DFT results

When Ag2AlBS4 [No. 82] is calculated with r2SCAN meta-GGA, the most intense Raman peak is 306 cm^-1, the % of total integrated Raman intensity in the dominant peak is 31, the scattering efficiency of the strongest Raman-active phonon is 350 ×10⁻⁹ per cm per sr, the summed Raman efficiency ΣS_i (all peaks) is 1100 ×10⁻⁹ per cm per sr and the average high-frequency dielectric constant ε_∞ is 6.06. In the lab, ZnO (wurtzite, P63mc) shows an electronic permittivity of 3.7 (298 K). When ZnO [P63mc] is calculated with r2SCAN meta-GGA, the most intense Raman peak is 83 cm^-1, the % of total integrated Raman intensity in the dominant peak is 36, the scattering efficiency of the strongest Raman-active phonon is 7.7 ×10⁻⁹ per cm per sr and the average high-frequency dielectric constant ε_∞ is 4.48. When Cs2Te3 [No. 36] is calculated with r2SCAN+rVV10 and r2SCAN, the most intense Raman peak is 151 cm^-1, the % of total integrated Raman intensity in the dominant peak is 47, the scattering efficiency of the strongest Raman-active phonon is 140000 ×10⁻⁹ per cm per sr, the summed Raman efficiency ΣS_i (all peaks) is 310000 ×10⁻⁹ per cm per sr and the average high-frequency dielectric constant ε_∞ is 7.49. We ran r2SCAN+rVV10 and r2SCAN on AgAlTeS [No. 9] and found that its most intense Raman peak is 218 cm^-1, its % of total integrated Raman intensity in the dominant peak is 40, its scattering efficiency of the strongest Raman-active phonon is 1100 ×10⁻⁹ per cm per sr, its summed Raman efficiency ΣS_i (all peaks) is 2700 ×10⁻⁹ per cm per sr and its average high-frequency dielectric constant ε_∞ is 6.55. We ran r2SCAN meta-GGA on Nd2Pt2O7 [Fd-3m] and found that its most intense Raman peak is 510 cm^-1, its % of total integrated Raman intensity in the dominant peak is 35, its scattering efficiency of the strongest Raman-active phonon is 280 ×10⁻⁹ per cm per sr, its summed Raman efficiency ΣS_i (all peaks) is 800 ×10⁻⁹ per cm per sr and its average high-frequency dielectric constant ε_∞ is 6.77. When Cd3BeSe4 [No. 215] is calculated with r2SCAN+rVV10 and r2SCAN, the most intense Raman peak is 69 cm^-1, the % of total integrated Raman intensity in the dominant peak is 67, the scattering efficiency of the strongest Raman-active phonon is 1800 ×10⁻⁹ per cm per sr, the summed Raman efficiency ΣS_i (all peaks) is 2700 ×10⁻⁹ per cm per sr and the average high-frequency dielectric constant ε_∞ is 6.31. When (H3O)LiSO4 [No. 33] is calculated with r2SCAN meta-GGA, the most intense Raman peak is 983 cm^-1, the % of total integrated Raman intensity in the dominant peak is 13, the scattering efficiency of the strongest Raman-active phonon is 28 ×10⁻⁹ per cm per sr, the summed Raman efficiency ΣS_i (all peaks) is 220 ×10⁻⁹ per cm per sr and the average high-frequency dielectric constant ε_∞ is 2.23. We ran r2SCAN meta-GGA on SiPN3 [No. 4] and found that its most intense Raman peak is 240 cm^-1, its % of total integrated Raman intensity in the dominant peak is 41, its scattering efficiency of the strongest Raman-active phonon is 100 ×10⁻⁹ per cm per sr, its summed Raman efficiency ΣS_i (all peaks) is 240 ×10⁻⁹ per cm per sr and its average high-frequency dielectric constant ε_∞ is 3.94. We ran r2SCAN+rVV10 and r2SCAN on Ag4TiSe4 [No. 121] and found that its most intense Raman peak is 229 cm^-1, its % of total integrated Raman intensity in the dominant peak is 49, its scattering efficiency of the strongest Raman-active phonon is 6200 ×10⁻⁹ per cm per sr, its summed Raman efficiency ΣS_i (all peaks) is 13000 ×10⁻⁹ per cm per sr and its average high-frequency dielectric constant ε_∞ is 7.85.